Simulation summary

[r²SCAN] LiO4OsRb [I-4, no. 82]: electron eff. mass (ab plane) = 7.9 mₑ, effective mass of electrons along the crystallographic c axis = 11 mₑ
[r2SCAN+U+rVV10] Br12Mo2W [P-31m, no. 162]: average QTAIM charge of W = 2.13 e, average QTAIM charge of Mo = 1.53 e, average QTAIM charge of Br = -0.43 e
[r²SCAN] S8Si2SrY2 [Cc, no. 9]: formation energy relative to the convex hull = 0.0 meV atom⁻¹, E_coh per atom = 5.00 eV per atom, D_calc = 3.20 g/cm^3
[HSEsol] OTi2Zr [Cmmm, no. 65]: cell volume per atom = 14.3 Å³ per atom
[r2SCAN+rVV10] chalcopyrite copper aluminum disulfide: D_calc = 3.53 g/cm^3, ΔE vs. competing phases = -53 meV atom⁻¹, E_coh per atom = 4.48 eV per atom [measured: density = 3.47 g/cm³ (chalcopyrite)]
[r²SCAN] CeCo2Ge2 [I4/mmm, no. 139]: D(E_F) = 0.78 per eV per atom
[r2SCAN+rVV10] LiAlSe2 [I-42d]: D_calc = 3.48 g/cm^3, ΔE vs. competing phases = -92 meV atom⁻¹, E_coh per atom = 3.94 eV per atom
[r2SCAN with HSE06 band edges] Be2GeP4Si [I-4, no. 82], Ge-on-Si antisite (Ge_Si), at the chemical potential limit most favorable to the defect: formation energy at the VBM for charge state 0 = 0.04 eV
[PBE0] baddeleyite-type hafnium oxide, Ca incorporated on the Hf sublattice complexed with a H interstitial (Ca_Hf–H_i) (remark: the host may rearrange around Ca_Hf–H_i(+2); the host may rearrange around Ca_Hf–H_i(+1)): double donor level (2+/+) above E_v = 0.62 eV
[vdW-DF3-opt2] TiRu2RhAl2 [Cmmm]: cell volume per atom = 13.7 Å³ per atom
[HSE06] β-Ga2O3 [C2/m], C on O's site next to interstitial Ga: association energy (isolated defects minus complex) for Fermi energy at mid-gap = -0.22 eV, association energy (isolated defects minus complex) for Fermi energy at the conduction band edge = 2.84 eV, association energy (isolated defects minus complex) for neutral defects = 3.56 eV
[HSE06 with r2SCAN's spin-orbit shift] CF/GeSe vdW heterojunction: calculated band gap of GeSe = 1.82 eV, calculated band gap of CF = 4.91 eV
[r2SCAN+D4] H2S2SeTh2, Ce incorporated on the Th sublattice (Ce_Th) in a sheet, dopant: Ce, 12.5% (remark: doubtful): E_vac − E_CBM = 6.12 eV
[r2SCAN+rVV10] Cl6Cs2SnZn [Fm-3m, no. 225]: cell volume per atom = 28.7 Å³ per atom
[PBEsol] AgMoPt2 [P4/mmm, no. 123], neutral Ag-on-Mo antisite (Ag_Mo), periodic cell with 32 atoms: N(E) within ~0.4 eV of E_F = 0.626 states/eV per atom
[r²SCAN] Rh7V3 [C2/m, no. 12]: spectral width of the hyperbolic regime = 0.00 eV, interband ε_2 averaged over 800–2500 nm = 72